crystal & symmetry & experiment & functional & result \\
\hline
La$_3$ZrPd$_{12}$ & P4/mmm, #123 & - & r2SCAN meta-GGA & shear modulus 54.4 GPa; Young's modulus 143 GPa; Poisson ratio 0.32; density 10.4 g/cm³; hydrostatic bulk modulus 130 GPa; universal anisotropy index 0.03 \\
Fe5Ni6Pd & Cmmm & - & r2SCAN meta-GGA & shear modulus 77.6 GPa; Young's modulus 205 GPa; Poisson ratio 0.32; density 8.87 g/cm³; hydrostatic bulk modulus 187 GPa; universal anisotropy index 1.2 \\
TaMoB & Cmcm & - & r2SCAN meta-GGA & shear modulus 178 GPa; Young's modulus 442 GPa; Poisson ratio 0.24; density 12.5 g/cm³; hydrostatic bulk modulus 287 GPa; universal anisotropy index 0.03 \\
YIr6Si4 & P-6m2 & - & r2SCAN meta-GGA & shear modulus 116 GPa; Young's modulus 303 GPa; Poisson ratio 0.31; density 13.9 g/cm³; hydrostatic bulk modulus 260 GPa; universal anisotropy index 0.03 \\
Al$_2$CS & I$\bar{4}$2d, #122 & - & r2SCAN meta-GGA & shear modulus 75 GPa; Young's modulus 186 GPa \\
ordered Ba$_{0.5}$Ca$_{2.5}$Mg$_2$ & P4/mmm, #123 & - & r2SCAN meta-GGA & shear modulus 13.4 GPa; Young's modulus 33.1 GPa; Poisson ratio 0.24; density 2.02 g/cm³; hydrostatic bulk modulus 21.1 GPa; universal anisotropy index 0.97 \\
AuSnF$_6$ & P$\bar{1}$, #2 & - & r2SCAN+rVV10 & shear modulus 11.9 GPa; Young's modulus 32.2 GPa; Poisson ratio 0.35; density 6.25 g/cm³; hydrostatic bulk modulus 34.0 GPa; universal anisotropy index 5.8 \\
SrZr$_5$N$_7$ & Cmcm, #63 & - & r2SCAN meta-GGA & shear modulus 114 GPa; Young's modulus 287 GPa; Poisson ratio 0.26; density 6.19 g/cm³; hydrostatic bulk modulus 193 GPa; universal anisotropy index 0.21 \\
Ti$_8$CuAg$_3$ & P4/mmm, #123 & - & r2SCAN meta-GGA & shear modulus 52.5 GPa; Young's modulus 138 GPa; Poisson ratio 0.31; density 6.42 g/cm³; hydrostatic bulk modulus 124 GPa; universal anisotropy index 1.8 \\
Rb$_2$(H$_3$PO$_4$)(SeO$_4$) & Pc, #7 & - & r2SCAN meta-GGA & shear modulus 9.7 GPa; Young's modulus 25.6 GPa; Poisson ratio 0.32; density 3.12 g/cm³; hydrostatic bulk modulus 22.6 GPa; universal anisotropy index 1.4 \\
cubic perovskite rubidium trifluoromanganate & - & shear modulus = 34.1 GPa & r2SCAN+U & shear modulus 34 GPa; Young's modulus 87 GPa \\
Y$_2$ScZrSb$_4$ & P2/m, #10 & - & r2SCAN+rVV10 & shear modulus 44.8 GPa; Young's modulus 112 GPa; Poisson ratio 0.25; density 6.15 g/cm³; hydrostatic bulk modulus 75.7 GPa; universal anisotropy index 1.3 \\
C11H14N2O5 & P21 & - & r2SCAN+rVV10 & shear modulus 6.7 GPa; Young's modulus 16.8 GPa; Poisson ratio 0.26; density 1.50 g/cm³; hydrostatic bulk modulus 9.9 GPa; universal anisotropy index 2.0 \\
Fe$_3$Se$_8$ & R$\bar{3}$, #148 & - & r2SCAN meta-GGA & shear modulus 30 GPa; Young's modulus 76 GPa \\
monoclinic tantalum trisulphide & P2$_1$/m, #11 & TaS3 (orthorhombic, C2221): Young's modulus = 350 GPa (298 K, along chain axis, vibrating reed) & r2SCAN+rVV10 & shear modulus 32 GPa; Young's modulus 79 GPa \\
ZrTa$_2$Al$_4$ & I4/mmm, #139 & - & r2SCAN meta-GGA & shear modulus 100 GPa; Young's modulus 244 GPa; Poisson ratio 0.22; density 7.64 g/cm³; hydrostatic bulk modulus 145 GPa; universal anisotropy index 0.21 \\